DFT results

Compound & Space group & Theory & Result \\
\hline
anticotunnite Mg$_2$Si & - & SOGGA & conventional cell volume 231.2 Å³; number of formula units Z 4; volume per atom 19.27 Å³ \\
Na$_3$La$_2$AcTe$_6$ & No. 12 & DFT-r2SCAN & volume of the unit cell (24 atoms) 856.3 Å³; volume per atom 35.68 Å³ \\
Nb$_2$Mo$_2$Co$_3$ & No. 156 & DFT-HSE06 & unit-cell volume 95.10 Å³; number of formula units Z 1 \\
CuCdGaO3 & P3m1 & DFT-r2SCAN & unit-cell volume (6 atoms) 66.88 Å³; volume per atom 11.15 Å³ \\
Au$_7$Ag$_6$ & No. 166 & DFT-PBEsol & unit cell volume (hexagonal axes) 701.0 Å³; number of formula units Z 3 \\
NaAlS$_2$ & No. 140 & r²SCAN+rVV10 & unit cell volume 313.3 Å³; number of atoms in the cell 16 \\
YTi3N5 & Cm & DFT-r2SCAN & cell volume V (18 atoms) 209.9 Å³; volume per atom 11.66 Å³ \\
orthorhombic Ba4CoTaO8 & Cmmm & r²SCAN+U & volume of the conventional unit cell 443.5 Å³; number of atoms in the cell 28 \\
ZnSnPAs & No. 160 & DFT-HSE06 & cell volume V (hexagonal axes) 290.4 Å³; number of atoms in the cell 12; volume per atom 24.20 Å³ \\
PrFeGe$_4$ & No. 51 & DFT-PBE & cell volume V (Z = 2) 225.4 Å³; volume per atom 18.78 Å³ \\
Zr$_2$Ta$_2$C$_3$ & No. 12 & DFT-r2SCAN & volume of the unit cell (Z = 2) 191.4 Å³ \\
orthorhombic LiAgZn2F8 & Cmmm & DFT-r2SCAN & unit cell volume (Z = 2) 296.6 Å³ \\
Cs$_2$Ni$_3$P$_2$I$_2$ & No. 42 & DFT-PBEsol & volume of the conventional unit cell 1024 Å³; number of atoms in the cell 36 \\
ScPb$_2$BiO$_6$ & No. 38 & DFT-PBEsol & unit-cell volume (20 atoms) 291.2 Å³; volume per atom 14.56 Å³ \\
Sn$_2$Pb$_2$SeTe$_3$ & No. 160 & rVV10 & unit cell volume (hexagonal axes) 802.4 Å³; number of formula units Z 3; volume per atom 33.43 Å³ \\
MoCrAs$_3$P & No. 8 & DFT-HSE06 & unit cell volume 179.6 Å³; number of atoms in the cell 12 \\
pyrochlore Y2Hf2O7 & Fd-3m & SevenNet-0 (machine-learned potential) & cell volume (Z = 8) 1166 Å³; volume per atom 13.25 Å³ \\
Ca$_2$Al$_2$SiGeO$_8$F$_2$ & No. 5 & DFT-PBEsol & unit cell volume 355.2 Å³; number of formula units Z 2; volume per atom 11.10 Å³ \\
AgGa & P-6m2 & SevenNet-l3i5 (machine-learned potential) & cell volume 35.44 Å³; number of formula units Z 1 \\
In$_7$AlSb$_8$ & No. 38 & DFT-r2SCAN & conventional cell volume 1101 Å³; number of formula units Z 2 \\
W$_3$S$_2$Te$_4$ & No. 156 & r²SCAN+rVV10 & unit cell volume (9 atoms) 212.7 Å³ \\
InTe-I & - & PET-OMAD-S (machine-learned potential) & conventional cell volume (16 atoms) 489.1 Å³ \\
Ti$_3$Bi$_2$ & No. 166 & DFT-r2SCAN & cell volume (hexagonal axes) 647.1 Å³; number of atoms in the cell 30 \\
SmBi$_2$O$_4$Br & No. 123 & DFT-r2SCAN & cell volume 143.0 Å³; number of formula units Z 1 \\